{"compound": "BaV2O5(SeO3)", "space_group": "Pnma", "method": "r2SCAN + SOC", "valence spin splitting [meV]": 0.00, "valence spin splitting coefficient α [eV Å]": 0.00, "conduction spin splitting [meV]": 0.00, "conduction spin splitting coefficient α [eV Å]": 0.00}